Compound  Space group  Method  Result
plutonium hexaboride  Pm-3m, #221  r2SCAN  mean Bader charge (Pu) 1.65 e; mean Bader charge (B) -0.27 e
SrPd₂Bi₂  P4/nmm, #129  r2SCAN+rVV10  interband ε2 (0.5 eV) 96; interband ε2 (0.75 eV) 43; interband ε2 (1 eV) 26; interband ε2 (1.25 eV) 23; interband ε2 (1.5 eV) 15; interband ε2 (2 eV) 6.5